Computed values

We ran PET-OMat-S (machine-learned potential) on hexagonal BaLaZn$_4$ (space group P6/mmm, hexagonal) and found that its volume is 26.0 Å3/atom.

When hexagonal CaLaPt$_8$B$_2$ (space group P6/mmm, hexagonal) is calculated with r²SCAN, the volume is 16.4 Å3/atom.

When trigonal Hf$_2$PtS$_4$Se$_2$ (space group P3m1, trigonal) is calculated with PET-OMat-S+D3(BJ) (machine-learned potential), the volume is 21.2 Å3/atom.

We ran r²SCAN on trigonal La$_2$YO$_3$ (space group P$\bar{3}$m1, trigonal) and found that its volume is 16.0 Å3/atom.

We ran GGA-PBEsol on K8Au4P2BiSb (space group Imm2) and found that its volume is 30.8 Å3/atom.

When delafossite YCuO2 (space group R-3m) (+1% uniaxial strain along [11-20]) is calculated with r²SCAN+D3(BJ), the volume is 15.2 Å3/atom.

When trigonal Zn$_6$S$_2$Se$_3$Te (space group P3m1, trigonal) is calculated with GGA-PBEsol, the volume is 22.2 Å3/atom.

We ran r²SCAN on cubic TiMnFe$_4$ (space group F$\bar{4}$3m, cubic) and found that its volume is 12.9 Å3/atom.